[r2SCAN+rVV10] amorphous Ti59Pb41 oxide (remark: a learned potential made the glass): harmonic specific heat at 100 K = 0.172 kJ/(kg K), harmonic specific heat at 150 K = 0.242 kJ/(kg K), harmonic specific heat at 200 K = 0.296 kJ/(kg K), harmonic specific heat at 250 K = 0.335 kJ/(kg K), harmonic specific heat at 300 K = 0.363 kJ/(kg K), harmonic specific heat at 400 K = 0.400 kJ/(kg K)
[r²SCAN] Mo₅₅Ni₃₄Co₁₁ amorphous alloy (remark: a learned potential made the glass; some cells are partly ordered): harmonic specific heat at 500 K = 0.307 kJ/(kg K), harmonic specific heat at 600 K = 0.309 kJ/(kg K)